At the HSE06 + spin-orbit coupling level, orthorhombic SiP (Cmc21) shows a undoped carriers of each sign (900 K) of 1.9e+15 per cm³.

According to r²SCAN shifted to the HSE06 gap, CsH2PO4 (P21) has a refractive index at long wavelengths of 1.53, an electronic permittivity of 2.35, a refractive index at 589 nm of 1.54, a birefringence at long wavelengths of 0.024, a birefringence at 589 nm of 0.024 and a Abbe number of 81. In experiments on CsH2PO4 (P21/m), the refractive index is 1.508 (at 589 nm, least principal value, optical microscopy).

At the HSE level, monoclinic HfTl2Se3 (P2_1/m) shows a calculated band gap of 1.0 eV.

According to r²SCAN, NbMoRu (P4/nmm) has a shear modulus of 93.3 GPa, a Young's modulus of 247 GPa, a Poisson ratio of 0.33, a density of 10.1 g/cm³, a hydrostatic bulk modulus of 238 GPa and a universal anisotropy index of 0.29.

At the r²SCAN+rVV10 level, triclinic C20H24N6NiO4 (P-1) shows a volume of 9 Å³/atom.

At the PET-OMAD-S (machine-learned potential) level, cubic Nb15Ti (Pm-3m) (+0.8% biaxial strain in the (110) plane) shows an energy relative to the unstrained cell of 0.626 meV/atom and a mean in-plane stress, positive in tension of 0.736 GPa.

At the r²SCAN level, a dilute Nb solute in Ti3WN4 (Pm-3m) (remark: it replaces W) shows a heat of solution at saturation of -0.72 eV and a change of volume of 1.7 Å³ per solute atom.

According to GGA-PBEsol, orthorhombic Ni4PdLa (Cmmm) has a lowest optical phonon at the zone centre (negative if imaginary) of 82.13 cm⁻¹.

According to r²SCAN+rVV10, monoclinic Bi2Pd2La (P2_1/m) has a permittivity at 633 nm (ε1) of 1.6 and a permittivity at 633 nm (ε2) of 16.

According to r²SCAN+rVV10, tetragonal MnZnTe2 (P-4m2) has an electrons per atom (filled shells, Te 5p) of 5.0 and a band centre from the valence band top (filled shells, Te 5p) of -2.14 eV.

At the r²SCAN+SOC level, lutetium substituting for yttrium (LuY) (site 2 of 2) in tetragonal Cu5Y4La (P4/mmm) (1 in 16) (remark: doubtful: it includes the strain energy of another functional's geometry) shows a substitution energy of -0.1 eV.

At the r²SCAN level, orthorhombic MnTiSi (Pnma) shows a bulk modulus of 130 GPa.